r2SCAN+rVV10 predicts that a-Hf-Si-O (cation ratio Hf:Si = 76:24) (remark: a learned potential made the glass) has a vibrational entropy at 300 K of 2.26 k_B per atom and a zero-point energy of 76.3 meV/atom. r2SCAN+rVV10 gives a-HfScAlON (23.5 at.% Hf, 11.7 at.% Sc, 3.9 at.% Al, 42 at.% O and 18.9 at.% N) (remark: a learned potential made the glass) a vibrational entropy at 300 K of 2.32 k_B per atom and a zero-point energy of 70.0 meV/atom. r2SCAN+rVV10 gives amorphous Zn43In33Ga24 oxide (remark: a learned potential made the glass) a vibrational entropy at 300 K of 2.67 k_B per atom and a zero-point energy of 61.6 meV/atom. r2SCAN predicts that amorphous NiTa alloy (atomic ratio Ni:Ta = 50:50) (remark: a learned potential made the glass; some cells are partly ordered) has a vibrational entropy at 300 K of 4.31 k_B per atom and a zero-point energy of 29.1 meV/atom. r2SCAN predicts that amorphous W57B31Nb12 (remark: a learned potential made the glass) has a vibrational entropy at 300 K of 3.27 k_B per atom and a zero-point energy of 50.9 meV/atom. r2SCAN+rVV10 gives a-As–Te–Se (25 at.% As, 21 at.% Te and 54 at.% Se) (remark: a learned potential made the glass) a vibrational entropy at 300 K of 5.38 k_B per atom and a zero-point energy of 23.3 meV/atom. r2SCAN+rVV10 gives amorphous Si58Al33Sr9 oxide (remark: a learned potential made the glass) a vibrational entropy at 300 K of 1.79 k_B per atom and a zero-point energy of 97.0 meV/atom. r2SCAN gives amorphous Fe–Co–B alloy (51 at.% Fe, 34 at.% Co and 15 at.% B) (remark: a learned potential made the glass) a vibrational entropy at 300 K of 3.13 k_B per atom and a zero-point energy of 46.0 meV/atom.